First-principles data

PBEsol+DMFT run on Fe1 Ga1 in Pm-3m, cubic finished: highest long-lived on-site d-electron moment in the paramagnetic (PM) phase = 0.737 Bohr magnetons, instantaneous d-shell moment (maximum over sites) = 1.838 Bohr magnetons, ratio of the quasiparticle effective mass to the band mass = 1.881